Computed values

Cu4Al (space group No. 198); DFT (r2SCAN); cell volume V (20 atoms): 243.8 Å³
double perovskite Ba2YSbO6; DFT (r2SCAN); unit-cell volume (Z = 4): 600.0 Å³; volume per atom: 15.00 Å³
Ga2V3O8 (space group No. 15); r2SCAN+U; unit cell volume: 560.0 Å³; number of formula units Z: 4; volume per atom: 10.77 Å³
SrTiO3 (space group Amm2); DFT (PBEsol); unit cell volume: 118.4 Å³; number of atoms in the cell: 10
Nb2CS (space group P-6m2); DFT (r2SCAN); volume of the unit cell (4 atoms): 54.16 Å³
PbSiN2 (space group No. 122); DFT (PBEsol); cell volume: 215.4 Å³; number of formula units Z: 4
VAl2Fe (space group No. 67); DFT (PBEsol); unit cell volume: 205.9 Å³; number of formula units Z: 4
Ta3WB3 (space group Cmcm); DFT (PBE); unit cell volume (28 atoms): 337.7 Å³
KBaBP2O8 (space group No. 9); DFT (r2SCAN); unit-cell volume: 747.2 Å³; number of atoms in the cell: 52; volume per atom: 14.37 Å³
Pd3In2 (space group No. 164); DFT (r2SCAN); conventional cell volume (5 atoms): 94.35 Å³
Ta2Nb5Mo4 (space group No. 12); DFT (r2SCAN); unit cell volume (22 atoms): 374.4 Å³; volume per atom: 17.02 Å³
tetragonal CoFe; hybrid DFT (HSE06) (remark: doubtful); volume of the conventional unit cell: 26.20 Å³; number of atoms in the cell: 2; volume per atom: 13.10 Å³
chromium (Cr) (space group No. 223); OFR2; unit cell volume (8 atoms): 90.96 Å³
PbCuAsS3 (space group No. 31); r2SCAN+D4; volume of the unit cell (Z = 4): 545.3 Å³
Li2SO4·H2O (space group No. 4); revPBE; cell volume: 229.2 Å³; number of formula units Z: 2
BaAg2TiSe4 (space group No. 23); PET-MAD-S 1.6 (machine-learned potential); cell volume (16 atoms): 435.1 Å³
tin monosulfide (SnS) (space group No. 36); r2SCAN+rVV10; volume of the unit cell (Z = 4): 197.4 Å³
ZrSnSe4 (space group No. 82); PET-OMat-S+D3(BJ) (machine-learned potential); conventional cell volume (12 atoms): 358.0 Å³
Zr2Ti2Al3 (space group No. 65); DFT (r2SCAN); conventional cell volume (Z = 2): 251.2 Å³
Ag2Ga2Se3Te (space group No. 5); SOGGA; volume of the unit cell: 404.2 Å³; number of atoms in the cell: 16
SnMo2S3Se3 (space group P3m1); rev-vdW-DF2; unit cell volume: 185.6 Å³; number of formula units Z: 1
Co9Cu5 (space group No. 38); MEAM (force field); unit cell volume (Z = 2): 321.0 Å³
VMoNi14 (space group Imm2); hybrid DFT (HSE06); cell volume V: 345.0 Å³; number of formula units Z: 2; volume per atom: 10.78 Å³
Al4P2S3 (space group No. 36); hybrid DFT (HSE06); unit cell volume (36 atoms): 781.9 Å³
CaCuAs (space group No. 194); hybrid DFT (HSE06); cell volume: 120.7 Å³; number of formula units Z: 2
body-centered cubic ruthenium; DFT (r2SCAN); unit cell volume (2 atoms): 27.97 Å³
CoSbO3 (space group No. 99); rev-vdW-DF2; unit-cell volume: 62.81 Å³; number of atoms in the cell: 5
SrTaH7 (space group No. 11); DFT (PBEsol); unit cell volume (18 atoms): 170.6 Å³
β′-NbRu; DFT (r2SCAN); unit cell volume (2 atoms): 31.64 Å³
B1 titanium carbide; MEAM (force field); volume of the unit cell (8 atoms): 86.35 Å³
TiSnO4 (space group No. 115); DFT (PBE); unit-cell volume: 66.05 Å³; number of atoms in the cell: 6
HfZrSnO6 (space group No. 14); r2SCAN+rVV10; unit cell volume: 420.8 Å³; number of atoms in the cell: 36